Simulation summary

Calculations on Pt3Au (space group No. 166) with DFT (r2SCAN) yield a net spin moment of 0.00 Bohr magnetons per atom.